DFT results

We ran r2SCAN with the gap of HSE06, with independent particles on zinc blende AlN and found that its film k at 365 nm is 0.00 and its refractive index n of the film at 365 nm is 2.10.
When Mg2Co3O8 (space group P-1) is calculated with r2SCAN+U with the gap of HSE06, with independent particles, the film k at 365 nm is 0.73 and the refractive index n of the film at 365 nm is 3.17.
We ran r2SCAN, with independent particles on VFeCoGa (space group F-43m) and found that its film k at 365 nm is 3.32 and its refractive index n of the film at 365 nm is 2.51.
When V4W5Mo2 (space group C2/m) is calculated with r2SCAN, with independent particles, the film k at 365 nm is 2.97 and the refractive index n of the film at 365 nm is 3.28.